Simulation summary

TlFeBr4 in Pnna; r²SCAN+U+rVV10; magnetic moment: 0.00 μB per formula unit
Cr4O3F9 in P1; r²SCAN+U; magnetic moment: 9.00 μB per formula unit
TaFe2Ru9Ga2Al4 in C2/m; r2SCAN; magnetic moment per formula unit: 0.00 μB
Bi2MgNb2O9 in I4/mmm; r²SCAN+rVV10; net moment: 0.00 μB/formula unit
MnIr2Se4 in Fd-3m; r2SCAN; total spin moment: 0.00 μB/formula unit
Ni2PdGa3 in Cmmm; r2SCAN; total magnetization: 0.00 μB per formula unit
NaGdZn6Ni12O32 in Cm; HSE06 (remark: the magnetic order is undecided); total spin moment per formula unit: 7.00 μB
TmRhBi in P-62m; r2SCAN (remark: 4f moments left out); magnetic moment: 0.00 μB/formula unit
RbUO3 in Pm-3m; PBEsol (remark: other calculations of this phase find no net moment); magnetic moment per formula unit: 1.0 μB
Co3AlNi2 in P3m1; LDA (remark: another spin order may be lower); magnetic moment: 5.13 μB per formula unit
Ba3SrPt3Si20 in Pm-3n; r2SCAN; magnetic moment: 0.00 μB/formula unit
BaAu2O2 in I41/amd; PBEsol; magnetic moment: 0.00 μB/formula unit
Sr3CuFe2O8 in Pmmm; r2SCAN; net moment per formula unit: 0.00 μB
BeFeO4 in I-4; PBE; total spin moment: 0.00 μB/formula unit
ZrWO5 in P4/nmm; r²SCAN+rVV10; net magnetic moment: 0.00 μB per formula unit
HfV in Pm-3m; PBEsol (remark: another spin order may be lower); total spin moment: 1.94 μB/formula unit